r²SCAN gives orthorhombic Rh<sub>3</sub>TiMg<sub>2</sub> (Cmmm, orthorhombic) an imaginary part of the interband dielectric function at 3 eV of 19 and an imaginary part of the interband dielectric function at 5 eV of 8.2.
r2SCAN+rVV10 gives triclinic C<sub>32</sub>H<sub>24</sub>N<sub>2</sub>O<sub>14</sub>Rh<sub>2</sub> (P-1, triclinic) a formation energy from the elements of -0.21 eV per atom.
rev-vdW-DF2 gives a freestanding sheet of trigonal TaSeTe (P3m1, trigonal) (1 layer) (remark: doubtful: it includes the strain energy of another functional's geometry) a formation energy from the elements of -0.43 eV per atom.
r2SCAN+rVV10 gives orthorhombic SnIn<sub>4</sub>Te<sub>7</sub> (Pmn2<sub>1</sub>, orthorhombic) a lattice contribution to the thermal conductivity at 300 K, maximized over direction (Boltzmann equation, r2SCAN functional) of 0.73 W/(m K).
r2SCAN+rVV10 predicts that tetragonal MnAg<sub>4</sub>Te<sub>4</sub> (I-42m, tetragonal) has a high-frequency edge of the phonon DOS of 173 cm^-1, an average phonon frequency ⟨ω⟩ of 99 cm^-1, a θ<sub>D</sub> (from mean phonon frequency) of 189 K, a width of the widest forbidden frequency range between phonon bands of 10 cm^-1, a zero-point energy (ZPE) of 18.4 meV/atom and an isochoric specific heat capacity (298 K) of 0.220 J/(g K).
r2SCAN+rVV10 predicts that Rb3U2NpTe6 (C2/m) has an electron mass parallel to the a-axis of 0.38 m₀, a b-axis electron effective mass of 0.50 m₀ and an out-of-plane (⊥ ab) electron effective mass m* of 2.3 m₀.
AM05 predicts that Mg6NiPtPd4 (I4/mmm) (+1.6% uniaxial strain along [001]) has a near-Fermi-level density of states (DOS, window half-width ≈ 0.4 eV) of 0.305 states/eV per atom.
r²SCAN gives monoclinic PrPbO<sub>2</sub>Cl (P2<sub>1</sub>/m, monoclinic) an avg. Bader charge (Pb) of 1.31 e, an avg. Bader charge (Pr) of 2.17 e, an avg. Bader charge (O) of -1.33 e and an avg. Bader charge (Cl) of -0.82 e.
r2SCAN+rVV10 gives hexagonal LiI (lithium iodide) (P6<sub>3</sub>mc, hexagonal) a formation energy from the elements of -1.36 eV per atom. In experiments on LiI (NaCl type, Fm-3m), the formation enthalpy is -271.1 kJ/mol (298 K).
r2SCAN+rVV10 predicts that Ca5Bi3O (I4/mcm) has an imaginary part of the interband dielectric function at 3 eV of 20 and an imaginary part of the interband dielectric function at 5 eV of 6.3.
GGA-PBEsol predicts that BaBi2ZrO6 (R-3) (at 1.5 GPa) has a calculated E<sub>g</sub> of 2.55 eV.
r²SCAN gives Mg5Hg3 (P63/mcm) an energy width ΔE of the hyperbolic window of 0.00 eV and a ⟨ε<sub>2</sub>^inter⟩ (800–2500 nm) of 74.
r2SCAN+rVV10 with HSE06 band edges predicts that Fm-3m CrN(100) on F-43m GaAs(110) has a ΔE<sub>v</sub> (CrN relative to GaAs) of -0.36 eV and a ΔE<sub>c</sub> (CrN relative to GaAs) of -0.05 eV.
HISS gives the (110) surface of FrTlCl3 (Fm-3m) (15.6 Å film) an E<sub>vac</sub> − E<sub>CBM</sub> of 4.45 eV.
r²SCAN gives Sc2FeNiGa4 (Amm2) an avg. Bader charge (Sc) of 1.54 e, an avg. Bader charge (Fe) of -0.50 e, an avg. Bader charge (Ni) of -0.84 e and an avg. Bader charge (Ga) of -0.44 e.
r²SCAN predicts that orthorhombic KGeON (Pca2<sub>1</sub>, orthorhombic) has a distance to the convex hull of 0.0 meV/atom, an atomization energy per atom of 4.26 eV per atom and a ρ<sub>calc</sub> of 3.88 g/cm^3.
r²SCAN gives monoclinic Ga<sub>3</sub>Ni<sub>2</sub>La<sub>3</sub> (C2/m, monoclinic) a per-atom electron population of the occupied La(5d) states of 2.2, a mean energy of the filled lanthanum 5d states measured from the Fermi level of -2.22 eV, a per-atom electron population of the occupied La(4f) states of 0.2, a mean energy of the filled lanthanum 4f states measured from the Fermi level of -1.44 eV, a per-atom electron population of the occupied Ni(3d) states of 8.8 and a mean energy of the filled nickel 3d states measured from the Fermi level of -2.18 eV.
r²SCAN gives tetragonal AlSb (aluminium antimonide) (P4<sub>2</sub>/mnm, tetragonal) a total energy per atom referenced to the zinc-blende (B3) structure of 78.50 meV/atom.
r²SCAN gives tetragonal NiTaZr<sub>2</sub> (P4/mmm, tetragonal) an energy width ΔE of the hyperbolic window of 0.00 eV and a ⟨ε<sub>2</sub>^inter⟩ (800–2500 nm) of 58.
r2SCAN+rVV10 gives orthorhombic La<sub>2</sub>SrTe<sub>4</sub> (Cmcm, orthorhombic) a distance to the convex hull of 75 meV/atom, an atomization energy per atom of 4.77 eV per atom, a ρ<sub>calc</sub> of 5.46 g/cm^3 and a formation energy E<sub>f</sub> calculated with spin–orbit coupling (SOC) of -1.849 eV per atom.
r²SCAN gives Ti5WRu6 (Immm) a W-site V<sub>zz</sub> of 1.80 ×10²¹ V/m² and a W-site field-gradient asymmetry parameter of 0.91.
r2SCAN+rVV10 predicts that monoclinic MnNi<sub>2</sub>Te<sub>6</sub> (C2/m, monoclinic) has an avg. Bader charge (Ni) of 0.09 e, an avg. Bader charge (Mn) of 0.84 e and an avg. Bader charge (Te) of -0.17 e.
HSE predicts that tetragonal Al<sub>2</sub>BiSe<sub>4</sub> (P4/nnc, tetragonal) has a calculated E<sub>g</sub> of 3.02 eV.
r²SCAN gives Ca2Ni5Zn12 (R-3m) an imaginary part of the interband dielectric function at 3 eV of 12 and an imaginary part of the interband dielectric function at 5 eV of 5.3.
HSE predicts that orthorhombic BaTi<sub>4</sub>O<sub>9</sub> (BT4) (Pmmn, orthorhombic) has a calculated E<sub>g</sub> of 4.49 eV. In the lab, it shows a band gap of 3.7 eV.
GGA-PBEsol gives trigonal AlGa<sub>5</sub>As<sub>2</sub>Sb<sub>4</sub> (P3m1, trigonal) (on the lattice of Ga5AlP2Sb4) a softest optical mode frequency at q = 0 (negative if unstable) of 29.67 cm^-1.
r²SCAN predicts that hexagonal MnNbB<sub>4</sub> (P6/mmm, hexagonal) has a Mn quadrupolar coupling constant C<sub>Q</sub> (absolute value) of 17.1 MHz, a maximum manganese nuclear quadrupole resonance (NQR) frequency of 5.14 MHz, a B-site V<sub>zz</sub> of 0.64 ×10²¹ V/m², a B-site field-gradient asymmetry parameter of 0.00, a B quadrupolar coupling constant C<sub>Q</sub> (absolute value) of 0.631 MHz and a maximum boron nuclear quadrupole resonance (NQR) frequency of 0.316 MHz.
revPBE+D3 predicts that monoclinic CeNaP<sub>2</sub>Se<sub>6</sub> (P2<sub>1</sub>/c, monoclinic) has a magnetic moment of 0.10 μB/atom.
r²SCAN gives RbNH2SO3 (Pbca) an isochoric specific heat capacity (298 K) of 0.619 J/(g K).
r²SCAN predicts that Zr6CoP2 (P-62m) has a per-atom electron population of the occupied Zr(4d) states of 3.1, a mean energy of the filled zirconium 4d states measured from the Fermi level of -1.82 eV, a per-atom electron population of the occupied Co(3d) states of 7.8, a mean energy of the filled cobalt 3d states measured from the Fermi level of -2.04 eV, a per-atom electron population of the occupied P(3p) states of 3.8 and a mean energy of the filled phosphorus 3p states measured from the Fermi level of -3.84 eV.
r²SCAN predicts that NiRhF6 (R-3) has a softest optical mode frequency at q = 0 (negative if unstable) of 149.2 cm^-1.
r2SCAN with HSE06 band edges gives a fluorine substitutional on oxygen in rhombohedral WIn<sub>6</sub>O<sub>12</sub> (R-3, rhombohedral) (site 18f at 0.02 0.18 0.88) (remark: further charges may be stable) a number of unpaired spins in charge state +1 of 0.00 and a number of unpaired spins in charge state 0 of 1.